DFT results

Formula & Symmetry & Method & Mean ε2 of the transitions between bands from 800 to 2500 nm & Mean absorption of a small sphere in water from 700 to 1350 nm [μm² per μm³] & Mean absorption of a small sphere in water from 400 to 700 nm [μm² per μm³] \\
\hline
AlCaMg & Cmcm & DFT (r2SCAN) & 42.5 & 3.9 & 21.0 \\
Ir7Pt & Fm-3m & r2SCAN+rVV10 & 57.0 & 1.72 & 7.2 \\
NiPb2 & P42/mnm & DFT (r2SCAN) & 33.4 & 4.2 & 11.5 \\
AsMnRh & P$\bar{6}$2m & DFT (r2SCAN) & 33.8 & 5.3 & 13.2 \\
Au$_3$MnPd$_4$ & I4/mmm & DFT (r2SCAN) & 27.1 & 5.6 & 17.7 \\